| formula | space group | functional | remark | result |
|---|---|---|---|---|
| MnIr3Ga4 | Im-3m | DFT (LDA) | not the ground state | net magnetic moment 1.04 μB per formula unit |
| NaLiMgS2 (sodium lithium magnesium sulfide) | P3m1, no. 156 | DFT (r2SCAN) | - | net moment per formula unit 0.00 μB |
| VMoCl6 (vanadium molybdenum chloride) | R-3, no. 148 | DFT-PBEsol | - | net magnetic moment 5.00 μB/formula unit |
| NaNb2O5 | Cmcm | DFT (r2SCAN) | - | magnetic moment 0.00 μB per formula unit |
| Y3InO6 (yttrium indium oxide) | Cmc21, no. 36 | DFT (r2SCAN) | - | total magnetic moment 0.00 μB per formula unit |
| LiMg2MnO4 | Imma | r2SCAN+U | - | total spin moment 4.0 μB/formula unit |
| Ti3O (titanium oxide) | Immm, no. 71 | DFT (r2SCAN) | - | total spin moment 0.00 μB per formula unit |
| intermetallic Ti2Zn | Cmcm, no. 63 | DFT (r2SCAN) | - | magnetic moment 0.60 μB per formula unit |
| B2 cobalt monosilicide | - | DFT-PBEsol | - | magnetic moment 0.51 μB per formula unit |
| Heusler Co2HfSn | Fm-3m | DFT (r2SCAN) | - | magnetic moment 2.0 μB/formula unit |
| A15 AuTa3 | Pm-3n, no. 223 | DFT (r2SCAN) | - | total magnetic moment 0.43 μB per formula unit |
| In4GaN5 (indium gallium nitride) | Cmc21, no. 36 | DFT (r2SCAN) | - | net magnetic moment per f.u. 0.00 μ_B |
| ErRh3Si2 | C2/m | DFT (r2SCAN) | 4f moments left out | net magnetic moment 0.00 μB per formula unit |
| CuScO (copper scandium oxide) | R-3m, no. 166 | DFT (r2SCAN) | - | net magnetic moment 0.00 μB per formula unit |
| BaCo2SnN2 (barium cobalt tin nitride) | P-1, no. 2 | DFT (r2SCAN) | the magnetic order is undecided | total spin moment 3.19 μB per formula unit |
| SrTlVF6 (strontium thallium vanadium fluoride) | P-31c, no. 163 | PBE+U | another spin order may be lower | total spin moment 2.00 μB/formula unit |